Q: What does DFT (PBEsol) give for Pd5Sn [R32]?
A: The volume of the unit cell (hexagonal axes, Z = 3) is 275.2 Å³.

Q: What does r²SCAN+rVV10 give for MgHg4SeTe4 [Imm2]?
A: The unit cell volume is 660.0 Å³, the number of atoms in the cell is 20 and the volume per atom is 33.00 Å³.

Task: estimate the SevenNet-0 (machine-learned potential) result for Na2AgF4 [Cmmm].
Answer: conventional cell volume 227.6 Å³, number of atoms in the cell 14 and volume per atom 16.26 Å³

Task: estimate the DFT (r2SCAN) result for Ti2ZrVGe2Si6 [C222].
Answer: conventional cell volume (Z = 2) 353.5 Å³

Q: What does vdW-DF2 give for C6H2F4 [P2_1/c]?
A: The unit-cell volume is 274.6 Å³ and the number of formula units Z is 2.

Task: estimate the DFT (r2SCAN) result for SrAuSi [P6_3/mmc].
Answer: cell volume V 147.8 Å³ and number of atoms in the cell 6

Q: What does DFT (r2SCAN) give for NaTa(BO3)2 [R-3]?
A: The volume of the unit cell (hexagonal axes) is 327.9 Å³ and the number of formula units Z is 3.

Q: What does DFT (r2SCAN) give for Sr2Ir2Cu [Immm]?
A: The unit cell volume is 223.2 Å³ and the number of atoms in the cell is 10.

Q: What does PET-OMat (a learned potential that was trained on PBE), at its own relaxed structure and not DFT's give for CrB-type YSi?
A: The conventional cell volume (Z = 4) is 173.6 Å³ and the volume per atom is 21.70 Å³.

Q: What does DFT (r2SCAN) give for CoNiB [P4/mbm]?
A: The unit cell volume (12 atoms) is 103.0 Å³ and the volume per atom is 8.580 Å³.

Task: estimate the DFT (PBEsol) result for CaAlF6 [Fm-3m].
Answer: unit cell volume 526.2 Å³ and number of atoms in the cell 32

Task: estimate the EAM (force field) result for W5Mo2 [Fmmm].
Answer: unit cell volume (Z = 4) 442.7 Å³ and volume per atom 15.81 Å³